First-principles data

DFT (PBEsol) predicts that monoclinic Ta2P3 (C2/m, monoclinic) has a volume of the unit cell (20 atoms) of 336.0 Å³.